## orthorhombic ScNiPtCu(111) surface [Pmmm, No. 47], ScNiPtCu-terminated, with ScNiPtCu beneath
r²SCAN results
Δz of surface Sc (positive away from the slab center): 0.10 Å
Δz of surface Pt (positive away from the slab center): -0.05 Å
Δz of surface Ni (positive away from the slab center): -0.14 Å
Δz of surface Cu (positive away from the slab center): -0.06 Å

## monoclinic TiSnO₃ [P2₁/m, No. 11], T = 300 K
r²SCAN+rVV10 results
median group velocity of heat-carrying phonons along the direction of lowest thermal conductivity: 1.6 km/s
median relaxation time τ of the heat carriers in the most thermally resistive direction: 7.6 ps

## tetragonal SrPb₂SnTe₄ [P4/mmm, No. 123], neutral Sn-on-Te antisite (next to 2 Pb and 4 Sn), 32-atom host supercell, chemical potentials taken from the elemental phases
PBEsol results
ΔEf: 1.74 eV

## monoclinic Sc₂CoGaGe [C2/m, No. 12], [100] axis strained by -4.5%, remaining dimensions unchanged
r²SCAN results
remark: doubtful
energy difference ΔE with respect to the unstrained lattice: 22.33 meV atom⁻¹

## orthorhombic BaTi₃Nb₄O₁₇ [Cmcm, No. 63]
HSE06 results
theoretical band gap Eg: 3.84 eV

## orthorhombic Ta₃Al₅ [Cmmm, No. 65]
r²SCAN results
reflectance at 450 nm: 48 %
reflectance at 550 nm: 53 %
reflectance at 633 nm: 55 %
reflectance at 650 nm: 56 %

## tetragonal Ba₄Zr₃O₁₀ [I4/mmm, No. 139], substitutional Al on the Zr site, crystallographic site 4e, x/a = 0, y/b = 0, z/c = 0.14
r²SCAN with HSE06 band edges results
remark: further charges may be stable
emission linewidth at 300 K for electron capture by the 0 charge state: 0.62 eV

## trigonal Hf₃TiAs₄ [P3m1, No. 156]
r²SCAN results
electric field gradient Vzz at Ti: -1.97 ×10²¹ V/m²
asymmetry parameter of the electric field gradient at Ti: 0.00
magnitude of the Ti quadrupole coupling constant: 11.8 MHz
highest NQR transition frequency for Ti: 2.52 MHz